Computed values

## Be₄CdTe₅ [I-4m2], hole transport
r²SCAN + SOC results
thermoelectric power at 600 K and a carrier density of 1e+18 cm⁻³: 544 μV K⁻¹
thermoelectric power at 600 K and a carrier density of 1e+19 cm⁻³: 351 μV K⁻¹
thermoelectric power at 600 K and a carrier density of 1e+20 cm⁻³: 184 μV K⁻¹
thermoelectric power at 600 K and a carrier density of 1e+21 cm⁻³: 68 μV K⁻¹

## calciotantite (Ta₄CaO₁₁), n-type carriers
HSE06 + SOC results
thermoelectric power at 600 K and a carrier density of 1e+18 cm⁻³: -740 μV K⁻¹
thermoelectric power at 600 K and a carrier density of 1e+19 cm⁻³: -541 μV K⁻¹
thermoelectric power at 600 K and a carrier density of 1e+20 cm⁻³: -345 μV K⁻¹
thermoelectric power at 600 K and a carrier density of 1e+21 cm⁻³: -161 μV K⁻¹

## C₄H₇N₈NaO₃ [P-1], n-type carriers
r²SCAN + SOC results
thermoelectric power at 600 K and a carrier density of 1e+18 cm⁻³: -737 μV K⁻¹
thermoelectric power at 600 K and a carrier density of 1e+19 cm⁻³: -538 μV K⁻¹
thermoelectric power at 600 K and a carrier density of 1e+20 cm⁻³: -340 μV K⁻¹
thermoelectric power at 600 K and a carrier density of 1e+21 cm⁻³: -144 μV K⁻¹

## fluorite-type BaCl₂, hole transport
HSE06 + SOC results
thermoelectric power at 600 K and a carrier density of 1e+18 cm⁻³: 835 μV K⁻¹
thermoelectric power at 600 K and a carrier density of 1e+19 cm⁻³: 637 μV K⁻¹
thermoelectric power at 600 K and a carrier density of 1e+20 cm⁻³: 439 μV K⁻¹
thermoelectric power at 600 K and a carrier density of 1e+21 cm⁻³: 248 μV K⁻¹